According to DFT (LDA), MoSe₄V (P6̄m2) (remark: doubtful) has a unit cell volume (6 atoms) of 112.9 Å³ and a volume per atom of 18.82 Å³.
According to DFT (LDA), F₄O₂Rb₂S (I4/mmm) has a volume of the conventional unit cell (18 atoms) of 263.6 Å³.
At the DFT-PBEsol level, La2YLuPSbBi2 (Pm) shows a conventional cell volume of 238.1 Å³ and a number of formula units Z of 1.
According to DFT-PBEsol, Te₄VZr₂ (C2/m) has a cell volume (14 atoms) of 346.3 Å³.
At the DFT-r2SCAN level, Al₂Be₁₈C₁₁Si (P3̄m1) shows a unit-cell volume (64 atoms) of 482.6 Å³.
At the r2SCAN+rVV10 level, LaPtSi₃ (I4mm) shows a cell volume (Z = 2) of 182.4 Å³.
At the r2SCAN+rVV10 level, NaPbRbSe₂ (I4̄m2) shows a volume of the unit cell of 332.0 Å³, a number of formula units Z of 2 and a volume per atom of 33.20 Å³.
At the PET-OMat-S (machine-learned potential) level, Ti3AlC (Pm-3m) shows a cell volume of 72.97 Å³, a number of atoms in the cell of 5 and a volume per atom of 14.59 Å³.
At the DFT-PBEsol level, TaWZr (Imma) shows a volume of the conventional unit cell of 226.5 Å³ and a number of atoms in the cell of 12.
At the DFT-PBE level, C₆HfNb₃Si₂ (P3m1) shows a cell volume (Z = 1) of 159.5 Å³.
According to DFT-r2SCAN, GaV (Pmma) has a unit cell volume of 57.68 Å³ and a number of atoms in the cell of 4.
At the DFT-HSE06 level, elpasolite F₆KRb₂Sc shows a unit cell volume of 754.0 Å³ and a number of formula units Z of 4.